Crystal & Symmetry & observed & Theory & Result \\
\hline
monoclinic Zn$_2$MoO$_4$(SeO$_3$) & P2$_1$, no. 4 & - & DFT-r2SCAN & vibrational contribution to the entropy at 50 K 28 J/(mol K); vibrational contribution to the entropy at 100 K 80 J/(mol K); vibrational contribution to the entropy at 200 K 177 J/(mol K); vibrational contribution to the entropy at 298 K 253 J/(mol K); vibrational contribution to the entropy at 600 K 416 J/(mol K); vibrational contribution to the entropy at 1000 K 548 J/(mol K) \\
cubic TaRuRhGa & F$\bar{4}$3m, no. 216 & - & PBEsol+DMFT & Sommerfeld parameter γ 11.344 mJ/(mol K²) \\
tetragonal MnOsAl & P4/nmm, no. 129 & - & PBEsol+DMFT & Sommerfeld parameter γ 11.295 mJ/(mol K²) \\
orthorhombic ScZn & Pnma, no. 62 & - & DFT-r2SCAN & E$_{hull}$ 45 meV per atom; atomization energy per atom 3.11 eV per atom; total density of states (TDOS) at E$_F$ 0.78 per eV per atom; bare Sommerfeld coefficient 3.70 mJ/(mol K²); ρ 4.99 g/cm³ \\
Pd8CuAg & P4/m & - & PBEsol+DMFT & Sommerfeld parameter γ 47.11 mJ/(mol K²) \\
orthorhombic BaNiSb$_2$ & Cmcm, no. 63 & - & r2SCAN+rVV10 & E$_{hull}$ 7 meV per atom; atomization energy per atom 3.92 eV per atom; total density of states (TDOS) at E$_F$ 0.35 per eV per atom; bare Sommerfeld coefficient 3.28 mJ/(mol K²); ρ 7.04 g/cm³; formation energy with SOC -0.742 eV per atom \\
cubic La$_4$Pb$_3$ & I$\bar{4}$3d, no. 220 & - & DFT-r2SCAN & heat capacity C$_v$ at 50 K 112.7 J/(mol K); heat capacity C$_v$ at 100 K 154.7 J/(mol K); heat capacity C$_v$ at 200 K 169.4 J/(mol K); heat capacity C$_v$ at 298 K 172.2 J/(mol K); heat capacity C$_v$ at 600 K 174.3 J/(mol K); heat capacity C$_v$ at 1000 K 174.3 J/(mol K) \\
tetragonal ordered ScIn$_{0.8}$Al$_{0.2}$ & P4/mmm, no. 123 & - & DFT-r2SCAN & E$_{hull}$ 6 meV per atom; atomization energy per atom 3.87 eV per atom; total density of states (TDOS) at E$_F$ 0.53 per eV per atom; bare Sommerfeld coefficient 2.52 mJ/(mol K²); ρ 5.45 g/cm³ \\
hexagonal VS & P$\bar{6}$m2, no. 187 & VS (phase not stated): standard entropy 60.7 J/(mol K) (298 K) & DFT-r2SCAN & entropy S at T = 298.15 K 39.30 J/(mol K) \\
orthorhombic MnFe$_2$Ge$_2$ & Pmma, no. 51 & - & DFT-r2SCAN & E$_{hull}$ 65 meV per atom; atomization energy per atom 4.11 eV per atom; total density of states (TDOS) at E$_F$ 0.45 per eV per atom; bare Sommerfeld coefficient 5.25 mJ/(mol K²); ρ 7.36 g/cm³ \\
tetragonal Ag$_2$InBSe$_4$ & I$\bar{4}$, no. 82 & - & r2SCAN, harmonic, at constant volume & constant-volume heat capacity at 298 K (r2SCAN, harmonic approximation) 182.4 J/(mol K) \\
cubic Lu$_3$Al$_5$O$_{12}$ & Ia$\bar{3}$d, no. 230 & - & DFT-r2SCAN & vibrational contribution to the entropy at 50 K 16 J/(mol K); vibrational contribution to the entropy at 100 K 64 J/(mol K); vibrational contribution to the entropy at 200 K 186 J/(mol K); vibrational contribution to the entropy at 298 K 308 J/(mol K); vibrational contribution to the entropy at 600 K 590 J/(mol K); vibrational contribution to the entropy at 1000 K 828 J/(mol K) \\